crystal, symmetry, method, birefringence, refractive index, experimental value
magnesium metagermanate ilmenite, -, "r²SCANh, of the electrons alone, at long wavelengths", 0.076, 1.810, "MgGeO3 (phase not stated): refractive index = 1.741 (at 589 nm, least principal value)"
Gd2MoO6, C2/c, "HSE06, on the structure from r²SCAN, of the electrons alone, at long wavelengths", 0.072, 2.052, -
Ti3SnO8, No. 12, "B3LYP, of the electrons alone, at long wavelengths", 0.531, 2.047, -
BaGa2O3S, Imm2, "r²SCANh, of the electrons alone, at long wavelengths", 0.036, 1.904, -